Computed values

Q: What does r²SCAN give for RuIr₅Ga₆ (Immm)?
A: The C44 is 87.2 GPa, the C55 is 112 GPa and the C66 is 87.2 GPa.